First-principles data

## BaPr2ZnO5 (space group I4/mcm)
r2SCAN results
specific heat at constant volume at 298 K: 0.341 J g⁻¹ K⁻¹

## Zr6ON2 (space group Pnnm), (001) surface, ending in half a plane of Zr2O over Zr2N
r2SCAN results
vacuum work function: 3.04 eV

## YSeF (space group P21/m), (012) surface, ending in F over Se, from the bulk band edges
HSE06 results
surface IP: 6.26 eV

## Ti2Ag3 (space group C2/m)
HSE06 results
cell volume per atom: 17.5 Å³/atom

## MgPt2 (space group I41/amd)
r2SCAN results
real relative permittivity (n² − k²) at 633 nm: -12
ε2 at 633 nm: 22

## CaNb2Ru3 (space group P4/mmm)
r2SCAN results
free-carrier plasma frequency: 2.34 eV
Fermi-surface rms average of vF: 3.34 ×10⁵ m/s
bulk resistivity × electron mean free path: 34.3 ×10⁻¹⁶ Ω m²
plasma frequency along the direction where it is lowest: 2.29 eV
maximum plasma energy ħω_p: 2.43 eV
resistivity × MFP along the best axis: 34.1 ×10⁻¹⁶ Ω m²

## TiS2 (space group Pa-3)
LDA results
remark: doubtful: it includes the strain energy of another functional's geometry
total-energy difference E − E_C2/m: 99.25 meV/atom

## CsRh5S8 (space group C2/m)
r2SCAN results
me*: 1.80 m_e

## Hf3Zn2In (space group P4/mmm), -0.5% uniaxial strain along [001]
r2SCAN results
a-axis lattice constant: 3.045 angstrom
c: 12.22 angstrom
crystal density: 11.44 g/cm^3
mean distance to the closest neighbouring atom: 2.889 angstrom
minimum distance from In to its nearest neighbors: 3.045 angstrom
longest center-to-vertex distance in the In coordination polyhedron: 3.169 angstrom

## WNi4/CdS (0001) interface
r2SCAN results
energy per unit interface area: 0.85 J m-2

## chalcopyrite CuBSe2, -3% uniaxial strain parallel to [001]
PBEsol results
cell volume per atom: 16.5 Å³/atom

## Rb3LaCe2Te6 (space group C2/m)
r2SCAN+rVV10 results
electron effective mass me* along the a direction: 17 m_e
me*[010]: 17 m_e